With r2SCAN, we obtain for Nb2RuPt6 [C2/m] a unscreened plasma energy of free electrons of 3.70 eV, a least unscreened plasma energy over polarisations of 3.54 eV, a sunlight absorbed by an opaque piece of 36 %, a daylight through a 10 nm film of 13 %, a width of hyperbolic range of 0.00 eV and a mean interband ε2 from 800 to 2500 nm of 59.
With r2SCAN, we obtain for PuFePH [P4/nmm] a formation energy of -0.81 eV/atom.
With HSE06+D3, we obtain for Ag3CuTeS [I41md] a theoretical band gap of 0.73 eV.
With r2SCAN, we obtain for Zn3Al2S5Se [R3] a theoretical band gap of 2.90 eV.
With r2SCAN, we obtain for Zr4PdAu [Cmmm] a unscreened plasma energy of free electrons of 3.74 eV, a least unscreened plasma energy over polarisations of 3.58 eV, a lowest plasmon of 13.55 eV, a plasmonic quality −ε1/ε2 at 633 nm of 0.16, a sunlight absorbed by an opaque piece of 39 % and a daylight through a 10 nm film of 18 %.
With r2SCAN, we obtain for AuHgIn [R-3m] a volume of 23.7 Å³/atom.
With r2SCAN, we obtain for CoRuIr [Imm2] an interband ε2 (0.5 eV) of 102, an interband ε2 (0.75 eV) of 88, an interband ε2 (1 eV) of 70, an interband ε2 (1.25 eV) of 59, an interband ε2 (1.5 eV) of 53 and an interband ε2 (2 eV) of 45.
Calculations on TlAgZrCl6 [P-31c] with r²SCAN+rVV10 shifted to the HSE06 gap yield a refractive index at 589 nm (across c) of 1.97 and a refractive index at 589 nm (along c) of 1.95.
Calculations on Na2PuCdSb2 [Pmc2_1] with r²SCAN+rVV10 yield a field gradient Vzz (Cd) of 5.70 ×10²¹ V/m² and a field gradient's asymmetry (Cd) of 0.84.
With r2SCAN, we obtain for half-Heusler MgNiSb (100) [F-43m] (NSP calculation) a surface energy of 1.23 J/m2.
Calculations on Na2BiNi2O6 [C2/m] with r²SCAN+U yield a net magnetic moment of 0.00 μB/atom.
Calculations on NdNi2In (100) [Pmma] (top layer a half layer of Ni, then NdNiIn) with r2SCAN yield a surface energy of 1.38 J/m2.
With r2SCAN, we obtain for Ag2InGaS4 [I-4] a volume of 23.0 Å³/atom.
Calculations on La2Pt3Ge [Pmm2] with r2SCAN yield an interband ε2 (3 eV) of 13 and an interband ε2 (5 eV) of 7.8.
Calculations on WNi9Sn2 [P4/mmm] with r2SCAN yield a volume of 12.2 Å³/atom.
With DD-r²SCANH with spin-orbit coupling, we obtain for BaMgGeTe4 [I-4] a theoretical band gap of 1.14 eV.
With BLYP+D3(BJ), we obtain for Rb2PBr5 [I4mm] a hole mass (harmonic mean over directions) of 1.626 m_e, a shear modulus (Hill average) of 9.03 GPa, a Young's modulus (Hill average) of 23.03 GPa, an elastic constant C11 of 27.95 GPa and an elastic constant C12 of 9.06 GPa.
With r²SCAN with HSE06 band edges, we obtain for the N_Se defect in Ga2SiSe [I-42d] (at the chemical potential limit most favorable to the defect) a formation energy with Fermi level at valence band top (charge 0) of 3.32 eV and a formation energy with Fermi level at valence band top (charge -1) of 3.35 eV.
Calculations on LiC6 [P6/mmm] with r2SCAN yield a shear modulus of 126 GPa and a Young's modulus of 300 GPa.
With r²SCAN+U, we obtain for La2MnGaO6 (010) [P2_1/c] (top layer 2 O, then La) a theoretical gap at face of 0.92 eV.
Calculations on NaHSe [I4mm] with HSE06 yield a theoretical smallest direct gap of 3.116 eV.
With GAM, we obtain for In7GaP2As6 [Pmm2] (+2% biaxial strain in the (001) plane, other dimensions held) an energy relative to the unstrained cell of 6.773 meV/atom and a mean in-plane stress, positive in tension of 1.840 GPa.
Calculations on Li6ZnBr8 [Fm-3m] with r²SCAN shifted to the HSE06 gap yield an onset of direct absorption at 10 per μm of 6.20 eV, a direct absorption at 589 nm of 0.00 per μm and an efficiency of an ideal solar cell 0.5 μm thick by direct absorption of 0.0 %.
With PBEsol, we obtain for Ba3Hf2O7 [I4/mmm] (-0.75% (100) biaxial strain) an energy relative to the unstrained cell of 1.661 meV/atom and a mean in-plane stress, positive in tension of -2.320 GPa.